Computed values

Calculations on zinc tin nitride (P-6m2) with GGA-PBEsol yield a volume of the conventional unit cell of 51.21 Å³ and a number of formula units Z of 1.